When Pb2CoWO6 [C2/m, #12] is calculated with r2SCAN+U and HSE06, the optical permittivity ε_opt is 6.00, the index of refraction is 2.45, the double refraction is 0.066, the below-gap reflectance is 0.177, the electronic polarizability is 19.1 Å³ per formula unit and the highest polar LO phonon frequency is 694 1/cm. When Zn2(SeO4)(TeO3) [P2_1, #4] is calculated with HSE, the optical permittivity ε_opt is 3.30, the index of refraction is 1.82, the double refraction is 0.067, the below-gap reflectance is 0.084 and the electronic polarizability is 15.5 Å³ per formula unit. When CsHoZnTe3 [Cmcm, #63] is calculated with HSE, the optical permittivity ε_opt is 5.92, the index of refraction is 2.43, the double refraction is 0.386, the below-gap reflectance is 0.174 and the electronic polarizability is 31.3 Å³ per formula unit. When SrGeOS [Pbcm] is calculated with r²SCAN, the optical permittivity ε_opt is 4.60, the ε_ionic is 5.19, the index of refraction is 2.14, the double refraction is 0.027, the below-gap reflectance is 0.132 and the electronic polarizability is 11.3 Å³ per formula unit. When CaNiP4O12 [C2/c, #15] is calculated with HSE, the optical permittivity ε_opt is 2.52, the index of refraction is 1.59, the double refraction is 0.026, the below-gap reflectance is 0.052 and the electronic polarizability is 18.3 Å³ per formula unit. We ran HSE on weberite-type Na2ZnAlF7 and found that its optical permittivity ε_opt is 1.91, its index of refraction is 1.38, its double refraction is 0.004, its below-gap reflectance is 0.026 and its electronic polarizability is 7.29 Å³ per formula unit. When RbFe(SO4)2 [P-3, #147] is calculated with r2SCAN+U and HSE06, the optical permittivity ε_opt is 2.73, the ε_ionic is 5.16, the index of refraction is 1.65, the double refraction is 0.064, the below-gap reflectance is 0.060 and the electronic polarizability is 14.9 Å³ per formula unit. We ran HSE on ZnO [P6_3mc, #186] and found that its optical permittivity ε_opt is 3.81, its index of refraction is 1.95, its double refraction is 0.012, its below-gap reflectance is 0.104 and its electronic polarizability is 2.73 Å³ per formula unit. In experiments on ZnO (wurtzite, P63mc), the electronic permittivity is 4 (averaged) and the refractive index is 2.008 (one of two listed values). In experiments on ZnO (zincite, P63mc), the size of the birefringence is 0.016 (at 589 nm, uniaxial positive). When LiGa(SeO3)2 [I-42d, #122] is calculated with r²SCAN, the optical permittivity ε_opt is 3.13, the ε_ionic is 4.03, the index of refraction is 1.77, the double refraction is 0.061, the below-gap reflectance is 0.077 and the electronic polarizability is 13.6 Å³ per formula unit. When ScP3O9 [Cc, #9] is calculated with r²SCAN, the optical permittivity ε_opt is 2.62, the ε_ionic is 3.68, the index of refraction is 1.62, the double refraction is 0.022, the below-gap reflectance is 0.056 and the electronic polarizability is 14.5 Å³ per formula unit. We ran r2SCAN0 on AgCd2F5 [Cmcm, #63] and found that its optical permittivity ε_opt is 2.28, its frequency of the lowest Γ-point optical mode is -24 1/cm and its maximum zone-center phonon frequency with LO-TO splitting is 466 1/cm. We ran HSE on TiV2MoO6 [R3] and found that its optical permittivity ε_opt is 7.72, its index of refraction is 2.78, its double refraction is 0.044, its below-gap reflectance is 0.221 and its electronic polarizability is 17.7 Å³ per formula unit.